According to MACE-MPA-0 (machine-learned potential), Be₃CdO₄ in Pm, No. 6 has a unit cell volume (Z = 1) of 78.86 Å³ and a volume per atom of 9.857 Å³.
According to PET-OMat-S (machine-learned potential), ZrW2Mo in P2/m has a unit cell volume of 68.73 Å³ and a number of formula units Z of 1.
At the PET-OMAD-S+D3(BJ) (machine-learned potential) level, ZnInGaSeS₂Te in P1, No. 1 shows a unit cell volume (Z = 1) of 168.7 Å³.
According to DFT (PBEsol), fluorite-type SrCl2 in Fm-3m has a unit cell volume of 330.7 Å³ and a number of formula units Z of 4.